{"formula": "orthorhombic intermetallic PtCu3Au2", "sg": "Cmmm, orthorhombic", "xc": "r²SCAN", "CIELAB lightness L*": 84, "CIE a*": 1, "colour coordinate b*": 8, "CIELAB chroma C*": 8}
{"formula": "beta-niobium monohydride", "xc": "r²SCAN", "400–700 nm absorption cross section per volume of a sphere in water in the small-particle limit [μm²/μm³]": 14, "700–1350 nm absorption cross section per volume of a sphere in water in the small-particle limit [μm²/μm³]": 5.2}
{"formula": "trigonal SrBeSbH", "sg": "P3m1, trigonal", "case": "(11-20) slab, t_film = 12.6 Å", "xc": "DFT-LDA", "remark": "doubtful: it includes the strain energy of another functional's geometry", "surface energy [J m⁻²]": 0.9}
{"formula": "rhombohedral intermetallic BaRh2IrGa4", "sg": "R-3m, rhombohedral", "xc": "r²SCAN", "ε_2^inter(3 eV)": 9.6, "ε_2^inter(5 eV)": 5.9}
{"formula": "monoclinic Li2ZnFe(PO4)2", "sg": "P21/m, monoclinic", "xc": "r2SCAN+U", "ΔE_hull [meV per atom]": 13, "crystallographic density D_x [g cm⁻³]": 3.77}
{"formula": "HfCrAl", "sg": "Amm2", "xc": "r²SCAN", "total magnetic moment per atom [μB/atom]": 0.4}
{"formula": "α-CdP2 (100) covered by orthorhombic RuAs2 (010)", "xc": "r2SCAN+rVV10", "W_sep [J m⁻²]": 1.01, "shortest interfacial contact distance [Å]": 2.48, "interface dipole barrier [eV]": 0.92}
{"formula": "orthorhombic barium yttrium cobalt oxide BaY2CoO5", "sg": "Pnma, orthorhombic", "xc": "r2SCAN+U", "calculated E_g^dir [eV]": 2.69}
{"formula": "orthorhombic intermetallic YPdAl", "sg": "Pnma, orthorhombic", "xc": "r²SCAN", "Δ_SC [meV]": 0.019, "London penetration depth λ_L [nm]": 66, "coherence length [nm]": 3600, "Sommerfeld constant γ including the electron-phonon factor (1 + λ) [mJ/(K² mol of formula units)]": 4.4, "N_↑(E_F) + N_↓(E_F) [per eV per atom]": 0.45, "ω_p [eV]": 3.5}
{"formula": "cubic intermetallic La6FePb2", "sg": "Fm-3m, cubic", "xc": "r²SCAN", "crystallographic density D_x [g cm⁻³]": 7.61, "decomposition energy (negative if stable) [meV per atom]": 29, "cohesive energy [eV/atom]": 4.19, "electronic DOS g(E_F) [per eV per atom]": 0.69}
{"formula": "trigonal In6As5N", "sg": "P31m, trigonal", "xc": "MACE-MPA-0 (machine-learned potential)", "cell volume per atom [Å^3/atom]": 27}
{"formula": "CaCoB4", "sg": "Cmmm", "case": "spin-orbit: if heavy", "xc": "phonons alone in r2SCAN, at 300 K", "resistivity due to phonon scattering at 300 K, calculated with the r2SCAN functional and any correction for spin-orbit interaction [μΩ-cm]": 24.57, "electron MFP at 300 K (r²SCAN, incl. SOC correction if any) [nm]": 17.3}